First-principles data

SevenNet-l3i5 (machine-learned potential) run on NaTaS2O (P4/mmm, tetragonal) finished: volume of the conventional unit cell (Z = 1) = 93.46 Å³